Simulation summary

r2SCAN predicts that BiNiSe in P213 has a highest mode slope of 4.4 cm-1/GPa, a highest mode Gruneisen parameter of 1.97, a least Gruneisen parameter of modes from 50 cm-1 of 0.6 and a bulk modulus of 90 GPa.

r2SCAN gives NiIr7 in Fm-3m a highest mode slope of 1.7 cm-1/GPa, a highest mode Gruneisen parameter of 2.83, a least Gruneisen parameter of modes from 50 cm-1 of 1.4 and a bulk modulus of 350 GPa.